Computed values

bilayer with BiOCl on top of BiClTe by HSE06 with r2SCAN's spin-orbit shift => theoretical lower sheet's gap 1.54 eV, theoretical upper sheet's gap 3.51 eV
WSe2 on BiTeBr by HSE06 with r2SCAN's spin-orbit shift (remark: unreliable, as it has next to no gap) => theoretical lower sheet's gap 1.41 eV, theoretical upper sheet's gap 1.72 eV